We ran r2SCAN on Cr5Te6 (P-31c) and found that its net moment is 1.6 μB per atom.

We ran r2SCAN on CdMg$_{14}$O$_{16}$Zn (Pmmm) and found that its vibrational free energy (50 K) is 69 meV/atom, its vibrational free energy (100 K) is 69 meV/atom, its vibrational free energy (200 K) is 64 meV/atom, its vibrational free energy (298 K) is 51 meV/atom, its vibrational free energy (600 K) is -22 meV/atom and its vibrational free energy (1000 K) is -175 meV/atom.

When CrN$_{2}$Zn (Pna2$_{1}$) is calculated with r2SCAN, the rms displacement at 298 K (N, a) is 0.073 Å, the rms displacement at 298 K (N, b) is 0.072 Å and the rms displacement at 298 K (N, c) is 0.073 Å.

When Mg$_{9}$SrZn$_{2}$ (I4$_{1}$/amd) is calculated with r2SCAN, the calculated band gap is 0.0 eV.